- Cd2PdCuP2 (P-6m2): DFT (r2SCAN) unit-cell volume (Z = 1) 105.7 Å³, volume per atom 17.62 Å³